Computed values

At the r²SCAN level, monoclinic Sn2Au2Sr in P2_1/m shows an average Sr-site bond length (18 nearest neighbors) of 3.716 Å.